DFT results

NaZr2BiTe2 in R-3m, No. 166 / LDA / volume of the conventional unit cell (hexagonal axes) 478.3 Å³ / number of formula units Z 3
HfCl3 in P63/mcm / r2SCAN+D3(BJ) / conventional cell volume (Z = 2) 204.4 Å³